Crystal; Symmetry; Case; Theory; Remark; Formation energy [eV]
NbPBr; P-6m2; neutral Nb vacancy (next to 6 Br), under -0.75% of biaxial strain in the (0001) plane, 24-atom cell, from the pure elements; r2SCAN+rVV10; doubtful: it includes the strain energy of another functional's geometry; 0.50
germanium dioxide; P4₃2₁2, #96; neutral vacant germanium site, 24-atom cell, O-rich; rev-vdW-DF2; doubtful: it includes the strain energy of another functional's geometry; 6.13
cubic spinel zinc thioaluminate; -; neutral vacant zinc site, 28-atom cell, from the pure elements; r²SCAN; -; 4.25
ZnCdMgO₃; P3m1, #156; neutral vacant zinc site, 24-atom cell, from the pure elements; AM05; doubtful: it includes the strain energy of another functional's geometry; 5.61
NbTa₃Hf₂C₆; Pm, #6; neutral antisite hafnium on the tantalum sublattice (site 3 of 3), 24-atom cell, from the pure elements; r²SCAN; -; -0.82
Nb₂ZrHf₂S₁₀; P1, #1; neutral antisite hafnium on the niobium sublattice (site 1 of 2), 30-atom cell, from the pure elements; r²SCAN; doubtful: it includes the strain energy of another functional's geometry; -1.72
GeSiCSn; P3m1; neutral Sn vacancy (site 1 of 3), 36-atom cell, from the pure elements; MACE-MPA-0 (machine-learned potential); -; 3.50
CaPbTe2; P4/mmm; neutral Pb-on-Ca antisite, 32-atom cell, from the pure elements; WC; doubtful: it includes the strain energy of another functional's geometry; 2.69
Ac₈As₈O₂₅; Pm, #6; neutral vacant oxygen site, O-rich; r²SCAN; -; 1.41
Al3P2As; P3m1; neutral As vacancy, 24-atom cell, from the pure elements; SevenNet-0 (machine-learned potential); -; 3.50
vacancy-ordered double perovskite Cs2SnCl6; Fm-3m; neutral Cl vacancy, 36-atom cell, from the pure elements; AM05; doubtful: it includes the strain energy of another functional's geometry; 2.12
Hf₂S₃Se; P3m1, #156; neutral antisite sulfur on the selenium sublattice, 24-atom cell, from the pure elements; PBE+D3(BJ); -; -0.51